Ni1 Pt1 Si2 (Pmc2₁, No. 26) by SevenNet-0 (machine-learned potential) => unit cell volume 109.8 Å³, number of atoms in the cell 8
C1 K1 (I4₁/acd, No. 142) by MACE-MPA-0 (machine-learned potential) => unit cell volume 838.2 Å³, number of formula units Z 16
Fe1 O3 Ti1 (Pm-3m, No. 221) by PET-OMat-S (machine-learned potential) => unit cell volume (5 atoms) 54.35 Å³
Nb1 Ta2 W3 (Cmmm, No. 65) by GGA-PBEsol => unit cell volume (Z = 2) 197.7 Å³
Ag2 S5 Sc2 Zn1 (Cm, No. 8) by PET-MAD-S 1.6 (machine-learned potential) => unit cell volume (Z = 2) 464.2 Å³
ordered W₀.₅Mo₀.₅Te₂ (C2/m, No. 12) by rev-vdW-DF2 => unit cell volume 609.8 Å³, number of atoms in the cell 24, volume per atom 25.41 Å³
Ba1 Ge3 Rh1 (I4mm, No. 107) by r²SCAN => unit cell volume 212.1 Å³, number of atoms in the cell 10, volume per atom 21.21 Å³
Li3 Mg1 Ni4 O8 (P2/m, No. 10) by r²SCAN => unit cell volume 137.1 Å³, number of atoms in the cell 16
cubic titanium(IV) oxide (Fm-3m, No. 225) by MACE-MPA-0 (machine-learned potential) => unit cell volume 112.8 Å³, number of atoms in the cell 12
LaLuTaNbO8 (P2) by GGA-PBEsol => unit cell volume (12 atoms) 151.7 Å³
Al2 Nb1 (Fddd, No. 70) by PET-OMat-S (machine-learned potential) => unit cell volume 830.1 Å³, number of atoms in the cell 48
Au1 Hf3 (Pm-3n, No. 223) by r²SCAN => unit cell volume (Z = 2) 161.0 Å³
fcc columbium by GGA-PBE => unit cell volume (4 atoms) 74.81 Å³
BaNiO₃ (barium nickel trioxide) (P6₃mc, No. 186) by r²SCAN (remark: doubtful) => unit cell volume (Z = 2) 132.1 Å³
Ga5N2P2Sb (I-4m2) by PET-OMat-S (machine-learned potential) => unit cell volume 366.3 Å³, number of atoms in the cell 20
Ba1 Bi1 F6 (R-3m, No. 166) by GGA-PBEsol => unit cell volume (hexagonal axes, Z = 3) 385.6 Å³